Computed values

Task: estimate the r2SCAN result for tetragonal ScCoPt2 in P4/mmm.
Answer: cell volume (4 atoms) 60.36 Å³

Q: What does SevenNet-0 (machine-learned potential) give for monoclinic GaAl4B3Sb8 in Cm?
A: The volume of the conventional unit cell is 793.6 Å³ and the number of atoms in the cell is 32.

Q: What does HSE06 give for orthorhombic YScPt4Zn6 in Immm?
A: The volume of the conventional unit cell is 403.5 Å³ and the number of formula units Z is 2.

Task: estimate the r2SCAN result for orthorhombic Cu3AsS3Se in Ama2.
Answer: unit cell volume (32 atoms) 604.8 Å³

Q: What does PBE give for CuPt-ordered In2PAs in R3m?
A: The conventional cell volume (hexagonal axes) is 333.8 Å³ and the number of formula units Z is 3.

Task: estimate the PBEsol result for tetragonal LaBiS in P4/nmm.
Answer: conventional cell volume (6 atoms) 162.0 Å³

Q: What does r2SCAN give for monoclinic Ga2Al3O8 in C2/m?
A: The unit cell volume is 252.6 Å³ and the number of formula units Z is 2.

Task: estimate the r2SCAN result for rhombohedral MgNi7S16 in R-3.
Answer: unit cell volume (hexagonal axes) 1140 Å³, number of formula units Z 3 and volume per atom 15.83 Å³

Task: estimate the PBEsol result for CaTa7O9 in P4/mmm.
Answer: volume of the conventional unit cell (Z = 1) 210.3 Å³

Task: estimate the r2SCAN result for DyPo in R-3m.
Answer: cell volume V (hexagonal axes) 204.4 Å³, number of atoms in the cell 6 and volume per atom 34.07 Å³

Q: What does r²SCAN+D4 give for ZnWO4 in P2/c?
A: The cell volume (12 atoms) is 130.4 Å³.

Q: What does r²SCAN+rVV10 give for monoclinic WPt3Se8 in C2/m?
A: The unit cell volume (24 atoms) is 519.4 Å³ and the volume per atom is 21.64 Å³.

Task: estimate the r²SCANh result for rhombohedral NaGaO2 in R-3m.
Answer: volume of the conventional unit cell (hexagonal axes) 121.2 Å³, number of formula units Z 3 and volume per atom 10.10 Å³

Task: estimate the PET-OMat-S (machine-learned potential) result for FeCoPdNi in P4mm.
Answer: cell volume V 49.35 Å³ and number of atoms in the cell 4

Q: What does PET-OMat-S (machine-learned potential) give for tetragonal BaNiSnTe4 in I-4?
A: The unit cell volume (Z = 2) is 455.4 Å³.

Q: What does HSE06 give for tetragonal CdBeZn2O4 in I-42m?
A: The unit cell volume is 178.5 Å³, the number of formula units Z is 2 and the volume per atom is 11.15 Å³.

Task: estimate the BEEF-vdW result for Sc2CO in R-3m.
Answer: unit cell volume (hexagonal axes, Z = 6) 330.3 Å³ and volume per atom 13.76 Å³

Q: What does r2SCAN give for trigonal MnFe in P-3m1?
A: The unit-cell volume is 53.48 Å³, the number of formula units Z is 2 and the volume per atom is 13.37 Å³.

Q: What does r2SCAN give for AuIn4 in Ccce?
A: The unit cell volume is 497.5 Å³ and the number of atoms in the cell is 20.

Q: What does revTPSS give for cubic Sr2FeNbO6 in Fm-3m (remark: not the ground state)?
A: The volume of the conventional unit cell (Z = 4) is 515.0 Å³.

Task: estimate the EAM (force field) result for Pt.
Answer: volume of the unit cell (4 atoms) 60.24 Å³ and volume per atom 15.06 Å³

Task: estimate the PBEsol result for tetragonal Sn4GeTe5 in I4/mmm.
Answer: conventional cell volume 601.3 Å³, number of formula units Z 2 and volume per atom 30.06 Å³

Q: What does r2SCAN give for Mn12SiGe3 in Pm-3m (remark: doubtful: the cells may be in different spin or electronic states, so their differences needn't come from the stated change)?
A: The unit cell volume (16 atoms) is 203.3 Å³.

Task: estimate the PBE result for tetragonal PrFe4As2 in P4_2/mnm.
Answer: cell volume 217.8 Å³ and number of formula units Z 2

Task: estimate the PBE result for rhombohedral Zr2Ti3N5 in R-3m.
Answer: unit-cell volume (hexagonal axes) 318.8 Å³ and number of formula units Z 3

Q: What does r²SCAN+rVV10 give for tetragonal GdFe2Ge2 in I4/mmm?
A: The unit-cell volume (10 atoms) is 167.0 Å³ and the volume per atom is 16.70 Å³.

Task: estimate the LAK result for omeiite (OsAs2) in Pnnm.
Answer: unit cell volume (Z = 2) 105.3 Å³

Q: What does PET-OMat-S (machine-learned potential) give for hexagonal Ag5Sn in P-62m?
A: The unit-cell volume (Z = 1) is 112.8 Å³.

Q: What does PBEsol give for rhombohedral CrMo2C2 in R-3m?
A: The unit cell volume (hexagonal axes, 15 atoms) is 160.1 Å³.

Task: estimate the PET-MAD-S 1.6 (machine-learned potential) result for Ga2NP in P3m1.
Answer: unit cell volume 62.36 Å³, number of atoms in the cell 4 and volume per atom 15.59 Å³

Q: What does SevenNet-0 (machine-learned potential) give for InGaAlP3 in Imm2?
A: The unit-cell volume (Z = 2) is 270.2 Å³.

Task: estimate the PBE result for monoclinic Au2P3 in C2/m.
Answer: cell volume (20 atoms) 392.9 Å³